First-principles data

[r2SCAN+rVV10] C20H22F4O6S2 [No. 5]: unit cell volume = 1034 Å³, number of atoms in the cell = 108, volume per atom = 9.570 Å³
[r2SCAN meta-GGA] Ba3CeIr2O9 [P63/mmc]: unit cell volume = 443.7 Å³, number of formula units Z = 2
[SevenNet-0 (machine-learned potential)] Ge6SnSSe6 [R3m]: unit cell volume (hexagonal axes, 42 atoms) = 1061 Å³, volume per atom = 25.25 Å³
[TM] MgCd4S2Se3 [R3m]: unit cell volume (hexagonal axes) = 796.4 Å³, number of formula units Z = 3, volume per atom = 26.55 Å³